First-principles data

## NbW2S4Te2 [Cm, No. 8]
optB88-vdW results
cell volume V: 388.6 Å³
number of formula units Z: 2
volume per atom: 21.59 Å³